According to DFT (PBEsol), Ba3Cs2O14P4 (space group #19) has a formation energy from the elements of -2.70 eV/atom.
At the HSE06 + SOC level, AlSeSi (space group #166) shows a relaxation-time-normalized electrical conductivity of the undoped crystal parallel to the a axis at 900 K of 0.00015 ×10¹⁸ per Ω m s and a relaxation-time-normalized electrical conductivity of the undoped crystal parallel to the c axis at 900 K of 0.00031 ×10¹⁸ per Ω m s.
At the HSE06 hybrid DFT level, Sc(C2H3O2)(OCN)F (space group #1) (remark: without LO-TO splitting) shows a maximum zone-center phonon frequency (no LO-TO splitting) of 3193 1/cm.
At the r2SCAN+rVV10 with HSE06 band edges level, the perovskite PrScO3(100)/cubic AlP(110) heterojunction (remark: 4f levels left out) shows a valence-band edge of PrScO3 above that of AlP of -2.16 eV and a conduction-band edge of PrScO3 above that of AlP of 1.64 eV.
According to r2SCAN meta-GGA, ErGa4Ni (space group #63) has a plasma frequency of 4.9 eV, a v_F,rms of 0.70 ×10⁶ m/s, a spin-summed density of states at the Fermi energy of 0.31 per eV per atom, a λ_e-ph of 0.47, a λ_tr of 0.48 and a median phonon energy weighted by α_tr²F(ω)/ω of 12 meV.
At the r2SCAN+rVV10 level, skutterudite CoSb3(110) on top of monoclinic ZrSe3(001) shows a minimum distance across the interface d_min of 2.32 angstrom.
According to r2SCAN meta-GGA, C19Sc15 (space group #128) has a nearest-neighbour spacing d(C–C) of 1.33 angstrom and a d_NN(Sc–C) of 2.14 angstrom.
According to r2SCAN with HSE06 band edges, tungsten incorporated on the gallium sublattice in gallium mononitride (defect formation energy minimized over growth conditions) (remark: further charges may be stable) has a ΔH_f (E_F = E_VBM + E_g/2) of 2.07 eV.
According to r2SCAN meta-GGA, AsNi3Se (space group #26) has a bandwidth of hyperbolic dispersion of 0.00 eV and an average interband dielectric loss factor ε″ over the 800–2500 nm band of 38.
At the r2SCAN meta-GGA level, InNbO4 (space group P2/c) (at 600 K) shows a median MFP of heat-carrying phonons of 15 nm, a thermal-conductivity-weighted median phonon group velocity of 3.0 km s⁻¹ and a κ-weighted median phonon relaxation time of 4.5 ps.
At the r2SCAN meta-GGA level, Mg3O4Zn (space group #129) (-2.25% equibiaxial strain in (001)) shows an E_strain of 11.02 meV/atom and a mean biaxial stress (tension positive) of -8.606 GPa.
At the r2SCAN meta-GGA level, AuCrS4 (space group #10) (temperature: 600 K) shows a phonon frequency below which 50% of the heat is carried of 74 1/cm and a phonon frequency below which 90% of the heat is carried of 150 1/cm.
At the r2SCAN meta-GGA level, AuBaGaGe2 (space group #119) shows a principal component of the electric field gradient at the barium site of 0.83 ×10²¹ V/m², a quadrupole asymmetry parameter for barium of 0.00, a magnitude of the Ba quadrupole coupling constant of 4.74 MHz, a highest zero-field quadrupole resonance frequency of the Ba nuclei of 2.37 MHz, a principal component of the electric field gradient at the gallium site of -6.45 ×10²¹ V/m² and a quadrupole asymmetry parameter for gallium of 0.00.
At the HSE06 hybrid DFT level, BaO7Te2Zn (space group #40) (under 5 GPa pressure) shows a calculated band gap E_g of 3.80 eV.
According to r2SCAN+rVV10, CsLiB2Cl8 (space group R-3) has a principal component of the electric field gradient at the cesium site of 2.47 ×10²¹ V/m², a quadrupole asymmetry parameter for cesium of 0.00, a magnitude of the Cs quadrupole coupling constant of 0.205 MHz, a highest zero-field quadrupole resonance frequency of the Cs nuclei of 0.044 MHz, a principal component of the electric field gradient at the lithium site of 0.00 ×10²¹ V/m² and a principal component of the electric field gradient at the boron site of -0.08 ×10²¹ V/m².
At the r2SCAN meta-GGA level, LaMnInTe3 (space group Pnma) shows a mean-field ordering temperature of 175 K, a Weiss constant θ of -239 K and a magnon bandwidth of 20 meV.
At the r2SCAN meta-GGA level, β-LiSn(001) surface (t_film = 10.7 Å) shows a work function of 3.83 eV.
At the r2SCAN meta-GGA level, AsCuSSi (space group #160) shows a frequency ω of the strongest infrared-active mode of 369 1/cm, an intensity of the strongest infrared line of 417 km/mol, a sum of IR intensities of 811 km/mol and a frequency of the highest polar LO mode of 578 1/cm.
According to r2SCAN with HSE06 band edges, chlorine incorporated on the oxygen sublattice in palladous sulfate (space group #15) (8f site at (0.01, 0.22, 0.09), most favorable growth conditions for the defect) has a ΔH_f (E_F = E_VBM + E_g/2) of 2.28 eV.
According to r2SCAN meta-GGA, ErLi3Pm2S6 (space group #12) has a Pm 5d PDOS per atom integrated over occupied states of 1.8, an Er 5d PDOS per atom integrated over occupied states of 1.8, a S 3p PDOS per atom integrated over occupied states of 4.9 and a mean energy of the filled sulfur 3p states measured from the valence band edge of -1.71 eV.
According to HSE06 hybrid DFT, zirconium incorporated on the lanthanum sublattice in BaIn2La2O7 (space group #136) has a transition level ε(+/−) measured from the VBM of 3.72 eV and a transition level ε(+/−) measured down from the CBM of 0.37 eV.
At the r2SCAN+rVV10 level, a neutral oxygen vacancy defect in MoO8V2 (space group #35) (4e site (0, 0.19, 0.61), under O-rich conditions) (remark: Another defect let the crystal relax to a form that is 2 meV per atom lower, so the crystal is unstable at 0 K, and these numbers are for the undistorted form) shows a ΔM_tot of 0.0 Bohr magnetons.
According to r2SCAN+rVV10, LiAl2(OH)6Br (space group P63/mcm) has a hole eff. mass (ab plane) of 6.5 m0 and a c-axis hole mass m_h,c of 3.7 m0.
According to r2SCAN+rVV10, CuPtTe4 (space group P2/m) has a shear modulus G of 30.5 GPa, a Young's modulus E of 76.6 GPa, a Poisson's ratio ν of 0.26, a density ρ of 8.77 g/cm^3, a K of 48.7 GPa and an elastic anisotropy (universal index) of 1.3.
According to r2SCAN meta-GGA, As2NiZr2(0001) surface (space group #194) (terminated by half a layer of Zr over As) has a work function of 2.69 eV.
At the r2SCAN+rVV10 level, Al2Te2S (space group Cc) shows an atomic volume of 27.9 Å³/atom.
According to r2SCAN meta-GGA, Ag2MnSnS4 (space group I-42m) has a magnetization M of 0.00 μ_B/atom.
According to r2SCAN+rVV10, trigonal Ag2F(10-10) on top of tetragonal Nd2O2Te(103) has a minimum distance across the interface d_min of 2.26 angstrom and an interfacial dipole shift of 0.637 eV.
At the r2SCAN+U level, FeNa3O6Rh2 (space group #12) shows a calculated band gap E_g of 1.65 eV.
At the DD-RSH-CAM level, vanadium incorporated on the yttrium sublattice in BaF2O7Si2Y2 (space group #2) shows a transition level ε(2+/+) measured down from the CBM of 8.61 eV, a transition level ε(+/0) measured from the VBM of 2.63 eV, a transition level ε(+/0) measured down from the CBM of 6.41 eV, a transition level ε(0/−) measured from the VBM of 5.17 eV and a transition level ε(0/−) measured down from the CBM of 3.87 eV.
At the r2SCAN+U level, chromic arsenate (space group #109) shows a largest atom-resolved magnetic moment of 2.36 Bohr magnetons and a FM stabilisation energy against the most favourable competing order of -13 meV per magnetic atom.
According to HSE06 hybrid DFT, Li4MnO6Sb (space group #5) has a calculated band gap E_g of 2.82 eV.